Simulation summary

formula & space group & functional & remark & result \\
\hline
Ba3ThSe5S2 & Imm2 & r2SCAN+rVV10 & - & unit cell volume 676.7 Å³; number of atoms in the cell 22 \\
Mn$_2$Co$_3$Al & No. 194 & r²SCAN & - & unit cell volume (Z = 2) 152.8 Å³ \\
ReFePtNi & No. 47 & GGA-PBE & not the ground state & unit cell volume (4 atoms) 52.40 Å³; volume per atom 13.10 Å³ \\
Ca$_3$LaTa$_3$O$_{12}$ & No. 160 & GGA-PBEsol & - & unit cell volume (hexagonal axes, Z = 3) 716.8 Å³ \\